Simulation summary

CoPt12Ga3 (space group P4/mmm); r2SCAN; Co-site V_zz: -3.63 ×10²¹ V/m²; cobalt electric field gradient (EFG) asymmetry parameter: 0.00; unsigned quadrupole coupling constant (QCC) of Co: 36.8 MHz; highest nuclear quadrupole resonance frequency of cobalt: 7.89 MHz
rhombohedral perovskite CsGeBr3; r²SCAN+rVV10 and r²SCAN; maximum longitudinal piezoelectric modulus e: 0.68 C/m²; highest longitudinal piezoelectric charge constant d: 28.7 pC/N; maximum shear piezoelectric charge constant: 27.8 pC/N; hydrostatic charge coefficient d_h (absolute value): 35.2 pC/N; maximum longitudinal g coefficient: 224 mV m/N; max. thickness-mode k²: 16.2 %
LiEuBr4 (space group I41/a); r²SCAN+rVV10; DOS at the Fermi level: 0.61 per eV per atom
ZnGa2O4 (001)–Pd (111) interface; r²SCAN+rVV10; interfacial distance: 1.73 Å